1. plutonium nickel silicide PuNi₂Si₂ in I4/mmm: DFT-r2SCAN E_hull 0.0 meV atom⁻¹, E_coh 5.12 eV per atom, total DOS at the Fermi energy 0.96 per eV per atom, γ_band 11.35 mJ/(mol K²), ρ_calc 9.25 g/cm^3, E_form (SOC) -0.743 eV per atom
2. aluminum vanadium oxide AlV₂O₄ in I4₁/amd: DFT-r2SCAN E_hull 0.0 meV atom⁻¹, E_coh 6.30 eV per atom, total DOS at the Fermi energy 0.16 per eV per atom, γ_band 2.66 mJ/(mol K²), ρ_calc 4.57 g/cm^3
3. scandium manganese carbide Sc₂MnC₂ in C2/m: DFT-r2SCAN E_hull 24 meV atom⁻¹, E_coh 5.79 eV per atom, total DOS at the Fermi energy 0.29 per eV per atom, γ_band 3.45 mJ/(mol K²), ρ_calc 4.11 g/cm^3
4. intermetallic Sc₂Pd₃Al in P-3m1: DFT-r2SCAN E_hull 14 meV atom⁻¹, E_coh 4.92 eV per atom, total DOS at the Fermi energy 0.54 per eV per atom, γ_band 7.68 mJ/(mol K²), ρ_calc 7.27 g/cm^3
5. manganese iron silicide MnFe₃Si₈ in P4/mmm: DFT-r2SCAN E_hull 67 meV atom⁻¹, E_coh 4.75 eV per atom, total DOS at the Fermi energy 0.33 per eV per atom, γ_band 9.5 mJ/(mol K²), ρ_calc 4.99 g/cm^3
6. Ba2RhPdBi4 in Amm2: r²SCAN+rVV10 E_hull 0.0 meV atom⁻¹, E_coh 3.84 eV per atom, total DOS at the Fermi energy 0.39 per eV per atom, γ_band 7.36 mJ/(mol K²), ρ_calc 9.12 g/cm^3, E_form (SOC) -0.701 eV per atom
7. intermetallic NiPd₄Cu₃ in P4/mmm: DFT-r2SCAN E_hull 13 meV atom⁻¹, E_coh 4.18 eV per atom, total DOS at the Fermi energy 0.42 per eV per atom, γ_band 7.92 mJ/(mol K²), ρ_calc 10.59 g/cm^3
8. intermetallic NiPd₈Al₂ in Immm: DFT-r2SCAN E_hull 58 meV atom⁻¹, E_coh 4.49 eV per atom, total DOS at the Fermi energy 0.52 per eV per atom, γ_band 13.5 mJ/(mol K²), ρ_calc 9.94 g/cm^3